First-principles data

We ran DFT (r2SCAN) on Ir5Ta4As5 (#82) and found that its hole mass (harmonic mean over directions) is 0.751 m_e.

When the V_Y defect in CaFe2O4-type strontium yttrate (site 4c at 0.08 0.25 0.39) is calculated with hybrid DFT (HSE06) (remark: further charges may be stable), the zero phonon line (electron capture at charge -2) is 3.82 eV, the relaxation energy (electron capture at charge -2) is 1.22 eV, the mean phonon energy (electron capture at charge -2) is 46 meV, the lower bound on the Huang Rhys factor (electron capture at charge -2) is 26.8, the classical barrier to nonradiative capture (electron capture at charge -2) is 1.39 eV and the emission peak if radiative (electron capture at charge -2) is 2.60 eV.

We ran DFT (r2SCAN) on ZrMgS2 (#194) (on the lattice of MgZrSe2) and found that its elastic constant C33 is 141.7 GPa, its elastic constant C44 is 37.18 GPa, its Poisson's ratio (Hill average) is 0.195, its longitudinal speed of sound in a polycrystal is 5.602 km/s, its transverse speed of sound in a polycrystal is 3.449 km/s and its elastic Debye temperature is 415.8 K.

We ran DFT (r2SCAN) on Sc4SbP2 (Cmcm) and found that its formation energy is -1.3 eV per atom.